Simulation summary

Task: estimate the HSE06+D3(BJ) result for SbSeCl in Pm, #6 (remark: doubtful: it includes the strain energy of another functional's geometry).
Answer: energy relative to the P21/m ordering 148.4 meV/atom